Simulation summary

DFT-r2SCAN predicts that TlRu$_2$(P$_2$O$_7$)$_2$ [P$\bar{1}$] has a maximum sphere-projected spin moment of 1.03 μ_B. r²SCAN+rVV10 predicts that TiVTe4 [C2/m] has a maximum sphere-projected spin moment of 1.68 μ_B. DFT-r2SCAN gives intermetallic CaCoZn$_3$ [Cmcm] a maximum sphere-projected spin moment of 1.60 μ_B and an energy change from the most favourable altermagnetic order to the most favourable competing order of -208 meV per magnetic atom. r²SCAN+U predicts that Na2ZnU2(C2O4)6·4H2O [P-1] has a maximum sphere-projected spin moment of 1.75 μ_B. DFT-r2SCAN gives Y$_2$Co$_2$SiC [Immm] a maximum sphere-projected spin moment of 0.82 μ_B. DFT-r2SCAN predicts that BaFeCoAs$_2$ (barium iron cobalt arsenide) [I$\bar{4}$m2] has a maximum sphere-projected spin moment of 2.88 μ_B. DFT-r2SCAN gives PuFeC$_2$ (plutonium iron carbide) [P4/nmm] a maximum sphere-projected spin moment of 4.02 μ_B. DFT-r2SCAN predicts that YCo$_6$P$_4$ (yttrium cobalt phosphide) [P$\bar{6}$m2] has a maximum sphere-projected spin moment of 0.78 μ_B. DFT-r2SCAN gives intermetallic ScCoRuIn [F$\bar{4}$3m] a maximum sphere-projected spin moment of 1.39 μ_B. DFT-r2SCAN gives SrCaBiCmO6 [P-1] a maximum sphere-projected spin moment of 6.29 μ_B. DFT-r2SCAN predicts that Heusler CeAu2In has a maximum sphere-projected spin moment of 0.92 μ_B. r²SCAN+U+rVV10 gives Cs$_2$MnSnBr$_6$ (cesium manganese tin bromide) [Fm$\bar{3}$m] a maximum sphere-projected spin moment of 4.52 μ_B.